Calculated properties

According to PBEsol+DMFT, orthorhombic Nb<sub>2</sub>Zr<sub>2</sub>CO<sub>3</sub> [Cmmm, #65] (lattice fixed to that of Zr<sub>2</sub>Nb<sub>2</sub>CN<sub>3</sub>) has a Sommerfeld parameter γ of 9.280 mJ/(mol K²).

At the r2SCAN level, triclinic Ag<sub>2</sub>VO<sub>6</sub>As [P-1, #2] shows a phonon contribution to the entropy (T = 50 K) of 43 J/(mol K), a phonon contribution to the entropy (T = 100 K) of 96 J/(mol K), a phonon contribution to the entropy (T = 200 K) of 185 J/(mol K), a phonon contribution to the entropy (T = 298 K) of 255 J/(mol K), a phonon contribution to the entropy (T = 600 K) of 403 J/(mol K) and a phonon contribution to the entropy (T = 1000 K) of 524 J/(mol K).

At the r2SCAN level, Y3Mg3CuAuGa [P-6] shows a convex hull distance ΔE<sub>hull</sub> of 13 meV per atom, a cohesion energy of 3.58 eV/atom, a DOS at the Fermi level of 0.61 per eV per atom, a γ<sub>band</sub> of 12.87 mJ/(mol K²), a D<sub>calc</sub> of 5.56 g cm⁻³ and a formation energy per atom including spin-orbit coupling of -0.525 eV/atom.

At the PBEsol+DMFT level, orthorhombic NiPdCo<sub>4</sub> [Amm2, #38] shows a Sommerfeld parameter γ of 104.10 mJ/(mol K²).

According to r2SCAN, orthorhombic Pd<sub>5</sub>RhTi<sub>6</sub> [Immm, #71] has a convex hull distance ΔE<sub>hull</sub> of 27 meV per atom, a cohesion energy of 5.08 eV/atom, a DOS at the Fermi level of 0.79 per eV per atom, a γ<sub>band</sub> of 22.3 mJ/(mol K²) and a D<sub>calc</sub> of 8.33 g cm⁻³.

According to r2SCAN, Ba2MgAg [Amm2] has a convex hull distance ΔE<sub>hull</sub> of 47 meV per atom, a cohesion energy of 2.29 eV/atom, a DOS at the Fermi level of 0.77 per eV per atom, a γ<sub>band</sub> of 7.20 mJ/(mol K²) and a D<sub>calc</sub> of 4.14 g cm⁻³.

At the r2SCAN level, Sr2BiMgO6 [P21/c] shows a convex hull distance ΔE<sub>hull</sub> of 87 meV per atom, a cohesion energy of 4.63 eV/atom, a DOS at the Fermi level of 0.59 per eV per atom, a γ<sub>band</sub> of 14.0 mJ/(mol K²), a D<sub>calc</sub> of 6.17 g cm⁻³ and a formation energy per atom including spin-orbit coupling of -2.119 eV/atom.

According to r2SCAN, triclinic In<sub>2</sub>ZnAu<sub>9</sub> [P-1, #2] has a convex hull distance ΔE<sub>hull</sub> of 40 meV per atom, a cohesion energy of 3.19 eV/atom, a DOS at the Fermi level of 0.26 per eV per atom, a γ<sub>band</sub> of 7.3 mJ/(mol K²), a D<sub>calc</sub> of 15.04 g cm⁻³ and a formation energy per atom including spin-orbit coupling of -0.106 eV/atom.